Calculated properties

We ran linear response in r2SCAN on SmPtGe (Pnma) and found that its total EPC strength is 0.598.
When tetragonal In4 P1 S3 (#139) is calculated with linear response in PBEsol, the total EPC strength is 0.68.